First-principles data

r2SCAN meta-GGA gives CaAg2Sn intermetallic [Pmmn] a convex hull distance ΔE_hull of 74 meV/atom, a cohesive energy of the solid of 3.12 eV/atom, a DOS(EF) of 0.22 per eV per atom, a bare Sommerfeld coefficient of 2.12 mJ/(mol K²), a calculated density of 6.85 g/cc and a formation energy per atom including spin-orbit coupling of -0.350 eV/atom.

r2SCAN meta-GGA gives Ba3Sr4Ca2 intermetallic [C2/m] a convex hull distance ΔE_hull of 16 meV/atom, a cohesive energy of the solid of 1.94 eV/atom, a DOS(EF) of 0.85 per eV per atom, a bare Sommerfeld coefficient of 18.09 mJ/(mol K²) and a calculated density of 2.75 g/cc.

r2SCAN meta-GGA gives Tl [Im-3m] a convex hull distance ΔE_hull of 5 meV/atom, a cohesive energy of the solid of 2.08 eV/atom, a DOS(EF) of 0.44 per eV per atom, a bare Sommerfeld coefficient of 1.05 mJ/(mol K²), a calculated density of 11.28 g/cc and a formation energy per atom including spin-orbit coupling of 0.005 eV/atom. As measured, Tl (Im-3m) has a density of 11.75 g/cm³ (β, bcc, high-temperature phase, actual measurement temperature unclear). As measured, Tl (P63/mmc) has a cohesive energy of 180.4 kJ/mol, or 1.87 eV per atom. As measured, Tl (α, A3, P63/mmc) has a Sommerfeld coefficient of 1.47 mJ/(mol K²).

r2SCAN meta-GGA gives Ca2IrAuC (calcium iridium gold carbide) [P4/mmm] a convex hull distance ΔE_hull of 47 meV/atom, a cohesive energy of the solid of 4.99 eV/atom, a DOS(EF) of 0.29 per eV per atom, a bare Sommerfeld coefficient of 3.40 mJ/(mol K²), a calculated density of 8.00 g/cc and a formation energy per atom including spin-orbit coupling of -0.516 eV/atom.